First-principles data

At the DFT-r2SCAN level, ordered ScSe<sub>0.75</sub>S<sub>0.25</sub> in Cmmm shows a scandium 3d density of states at the Fermi energy per eV per scandium atom of 0.88, a selenium 4p density of states at the Fermi energy per eV per selenium atom of 0.058 and a sulfur 3p density of states at the Fermi energy per eV per sulfur atom of 0.026.